First-principles data

When CoSn in P6/mmm is calculated with r²SCAN, with independent particles, the film's extinction coefficient k at 365 nm is 2.16 and the film's refractive index n at 365 nm is 3.21.